Calculated properties

Calculations on SnBr₃ (C2/m) with LDA (remark: without LO-TO splitting) yield an ω_max(Γ) of 254 cm⁻¹.
With r2SCAN+rVV10, we obtain for Cu(NH₃)₂Br (C2/c) (remark: without LO-TO splitting) an ω_max(Γ) of 3424 cm⁻¹.